Calculated properties

Compound, Space group, Theory, Result, experimental value
RuIrNiAl₃, #99, PET-OMAD-S (machine-learned potential), Hill-averaged shear modulus GH 107.0 GPa; Young's modulus E in the Hill approximation 271.2 GPa; second-order elastic constant C11 305.5 GPa; second-order elastic constant C12 147.3 GPa; second-order elastic constant C13 125.6 GPa; second-order elastic constant C33 340.2 GPa, -
B2 caesium bromide, -, DFT (LDA), Hill-averaged shear modulus GH 12.21 GPa; Young's modulus E in the Hill approximation 30.72 GPa; second-order elastic constant C11 36.71 GPa; second-order elastic constant C12 13.41 GPa; second-order elastic constant C44 12.59 GPa, "shear modulus 8.6 GPa, Young's modulus 22 GPa, C11 31 GPa (CsCl structure, single crystal, 298 K, adiabatic, ultrasonic), C12 8.07 GPa (CsCl type, single crystal, 298 K), C44 7.47 GPa (single crystal, 300 K, adiabatic, ultrasonic)"
NiCu₂Al, #216, EAM (force field), Hill-averaged shear modulus GH 28.17 GPa; Young's modulus E in the Hill approximation 77.86 GPa; second-order elastic constant C11 115.9 GPa; second-order elastic constant C12 106.7 GPa; second-order elastic constant C44 73.27 GPa; Voigt-Reuss-Hill Poisson ratio ν_VRH 0.382, -
zinc telluride, -, PET-OMAD-S (machine-learned potential), Hill-averaged shear modulus GH 23.49 GPa; Young's modulus E in the Hill approximation 60.78 GPa; second-order elastic constant C11 68.95 GPa; second-order elastic constant C12 39.18 GPa; second-order elastic constant C44 31.90 GPa; ω_max(Γ) of the simulation cell 183.9 cm^-1, "shear modulus 23.5 GPa, Young's modulus 60 GPa (polycrystal, 298 K), C11 71.3 GPa (cubic), C12 40.78 GPa (cubic, single crystal, 298 K), C44 31.2 GPa (cubic)"